Compound  Space group  Case  Theory  Result
Ca9Y2O12  C2/m  -  hybrid DFT (HSE06)  D_calc 3.70 g/cm³
Fe2Pd5Au5  C2/m  -  DFT (r2SCAN)  maximum spin moment within an atomic sphere 3.55 μB
Cu₃AsSeS₃  Cm, #8  (001)-oriented surface, terminated by SeS over 2 Cu and, on the other side, terminated by CuAs over 2 S  DFT (r2SCAN)  mean surface energy γ 0.57 J/m^2; mean tensile surface stress averaged over in-plane directions 1.1 N/m
Na4PuO5  I4/m  -  r²SCAN+U  net magnetic moment μ 0.0 Bohr magnetons per atom